* ordered W0.75Mo0.25 (Fm-3m, No. 225), (110)-oriented surface: the study of adsorption in HSE06 (starting from r2SCAN's structures) adsorption energy of O by HSE06 -1.85 eV, adsorption energy of N by HSE06 -2.24 eV, adsorption energy of N less that of O by HSE06 -0.389 eV